First-principles data

| Compound | Space group | Theory | Result | measured |
|---|---|---|---|---|
| Pd4Cu | I4/mmm, tetragonal | r2SCAN | shear modulus 51 GPa | - |
| SrTaN2 | R-3m | PBEsol | density 9.541 g/cm³; mean distance to the nearest neighbour 2.268 Å; lattice constant a 3.198 Å; lattice constant c 17.48 Å; mean distance from the Sr site to its 6 nearest neighbours 2.559 Å | - |
| Ba6PtAu2S | R3, rhombohedral | r2SCAN | states at the Fermi level 0.51 per eV per atom | - |
| CdP2 | I4122 | r2SCAN | shear modulus 28.5 GPa; Young's modulus 72.5 GPa; Poisson ratio 0.27; density 4.30 g/cm³; hydrostatic bulk modulus 51.8 GPa; universal anisotropy index 2.0 | CdP2 (tetragonal): density = 4.19 g/cm³ |
| Li3LuAt6 | P312, trigonal | r2SCAN+rVV10 | theoretical band gap 3.08 eV | - |
| Y2CrGaC | P4/mmm, tetragonal | r2SCAN+SOC | orbital moments (spins along a, Cr) -0.020 μB | - |
| Sr3Ag8Al3 | C2/m, monoclinic | r2SCAN | states at the Fermi level per eV per atom of its element (Sr 4d) 0.56; states at the Fermi level per eV per atom of its element (Ag 4d) 0.047; states at the Fermi level per eV per atom of its element (Al 3p) 0.68 | - |
| La2InSn | Amm2, orthorhombic | r2SCAN | theoretical band gap with spin-orbit coupling 0.00 eV | - |